rhombohedral Co<sub>3</sub>Cu<sub>2</sub> (R-3m), (10-11)-oriented surface, film 8.5 angstroms in thickness by PBEsol → mean density of states in a window of roughly ±0.2 eV centred on E<sub>F</sub> 0.876 states/eV per atom, spin polarisation near the Fermi level -62.53 %, largest local magnetic moment (spin contribution) 1.830 μ_B
CaZn2Sb2 (P-3m1) by LDA → mean density of states in a window of roughly ±0.2 eV centred on E<sub>F</sub> 0.045 states/eV per atom
CoSn<sub>2</sub>, (100) slab, thickness t ≈ 13 Å by HSE06 → mean density of states in a window of roughly ±0.2 eV centred on E<sub>F</sub> 0.459 states/eV per atom
CsCl-type AlIr, uniaxial [001] strain of +1.5% by OFR2 (remark: doubtful: the average over energy may be far from the value at the Fermi level itself, and can even change the other way) → mean density of states in a window of roughly ±0.2 eV centred on E<sub>F</sub> 0.327 states/eV per atom
Pd2InGa (P4/mmm), (110) surface, 10.9 Å film by MVS → mean density of states in a window of roughly ±0.2 eV centred on E<sub>F</sub> 0.325 states/eV per atom
MoCu2 (I4/mmm) by LDA → mean density of states in a window of roughly ±0.2 eV centred on E<sub>F</sub> 0.625 states/eV per atom, Fermi-surface average of v<sub>F</sub> 5.347 10⁵ m/s
CaLuZn (I4mm), on the lattice of CaLaZn by rMS-RPBEl → mean density of states in a window of roughly ±0.2 eV centred on E<sub>F</sub> 0.862 states/eV per atom, Fermi-surface average of v<sub>F</sub> 3.534 10⁵ m/s
orthorhombic CuPt<sub>3</sub> (Cmmm) by SOGGA → mean density of states in a window of roughly ±0.2 eV centred on E<sub>F</sub> 0.827 states/eV per atom, direction-averaged ω<sub>p</sub> 7.495 eV, bulk resistivity × MFP, directional mean 5.907 10⁻¹⁶ Ω m²
tetragonal GeLaNPd (P4/nmm) by AM05 → mean density of states in a window of roughly ±0.2 eV centred on E<sub>F</sub> 0.410 states/eV per atom
trigonal HfNbTa (P3m1) by BEEF-vdW → mean density of states in a window of roughly ±0.2 eV centred on E<sub>F</sub> 1.325 states/eV per atom, Fermi-surface average of v<sub>F</sub> 3.011 10⁵ m/s
tetragonal AgIn (P4mm), Cmm2 starting geometry by SCAN → mean density of states in a window of roughly ±0.2 eV centred on E<sub>F</sub> 0.373 states/eV per atom
orthorhombic PdPtRh<sub>6</sub> (Cmmm) by HSE03 → mean density of states in a window of roughly ±0.2 eV centred on E<sub>F</sub> 1.128 states/eV per atom
orthorhombic NbSi<sub>4</sub>TiW<sub>2</sub> (Pmm2) by HSE06 → mean density of states in a window of roughly ±0.2 eV centred on E<sub>F</sub> 0.343 states/eV per atom
AsCo<sub>2</sub>Te<sub>2</sub>, nanosheet by r2SCAN+D3(BJ) → mean density of states in a window of roughly ±0.2 eV centred on E<sub>F</sub> 0.445 states/eV per atom
Zr3CuZn2 (P4/mmm) by LDA → mean density of states in a window of roughly ±0.2 eV centred on E<sub>F</sub> 0.728 states/eV per atom
delafossite CoO<sub>2</sub>Pt, uniaxial [0001] strain of +3% by PBEsol → mean density of states in a window of roughly ±0.2 eV centred on E<sub>F</sub> 0.298 states/eV per atom, Fermi-surface average of v<sub>F</sub> 4.463 10⁵ m/s, E<sub>strain</sub> 14.89 meV/atom, uniaxial stress (+ tensile, − compressive) 15.43 GPa